Simulation summary

## 1T-platinum ditelluride, Te 3d5/2 core-level photoemission
HSE06 results
EB referred to the Fermi level: 570.16 eV

## A15 Ti₃Pt, Pt 4f core-level photoemission, reference: platinum, in space group 225
r²SCAN results
EB referred to the Fermi level: 72.31 eV
core-level shift (CLS): 1.24 eV
initial-state shift: 0.70 eV
final-state contribution to the CLS: 0.54 eV

## W5Si3 (I4/mcm), Si 2p core level, reference: silicon, in space group 227
r²SCAN results
EB referred to the Fermi level: 99.57 eV
core-level shift (CLS): 0.78 eV
initial-state shift: 0.83 eV
final-state contribution to the CLS: -0.05 eV

## Ti₄C₃N (Pm-3m), C 1s core-level photoemission
HSE06 results
EB referred to the Fermi level: 281.57 eV

## AuCd-type NbPt, Pt 4f core-level photoemission, reference: platinum, in space group 225
r²SCAN results
EB referred to the Fermi level: 72.21 eV
core-level shift (CLS): 1.14 eV
initial-state shift: 0.67 eV
final-state contribution to the CLS: 0.47 eV

## Sr₂PtGe₃ (Fmmm), Ge 3d core-level photoemission, reference: germanium, in space group 227
r²SCAN results
EB referred to the Fermi level: 28.53 eV
core-level shift (CLS): -0.83 eV
initial-state shift: -0.46 eV
final-state contribution to the CLS: -0.37 eV

## Sc6Cu2O (P21/c), Cu 2p3/2 core level
HSE06 results
EB referred to the Fermi level: 931.08 eV

## anti-CdI2-type tantalum hemicarbide, Ta 4f core-level photoemission, reference: tantalum, in space group 229
r²SCAN results
EB referred to the Fermi level: 22.82 eV
core-level shift (CLS): 1.22 eV
initial-state shift: 0.94 eV
final-state contribution to the CLS: 0.27 eV

## Ti₂GeSi₃ (C222₁), Si 2p core-level photoemission, reference: silicon, in space group 227
r²SCAN results
EB referred to the Fermi level: 98.80 eV
core-level shift (CLS): 0.01 eV
initial-state shift: 0.42 eV
final-state contribution to the CLS: -0.42 eV

## Y₄Mg₃Ni₂ (P2/m), Ni 2p3/2 core-level photoemission
HSE06 results
EB referred to the Fermi level: 850.38 eV

## Sc₃Se₃S (I4₁32), Sc 2p core-level photoemission, reference: scandium, in space group 194
r²SCAN results
EB referred to the Fermi level: 399.56 eV
core-level shift (CLS): 1.26 eV
initial-state shift: 1.43 eV
final-state contribution to the CLS: -0.17 eV

## Sr₂Cu₂O₅ (Pbam), O 1s core-level photoemission, reference: IrO2, in space group 136
r²SCAN results
EB referred to the Fermi level: 527.33 eV
core-level shift (CLS): -2.67 eV
initial-state shift: -2.75 eV
final-state contribution to the CLS: 0.08 eV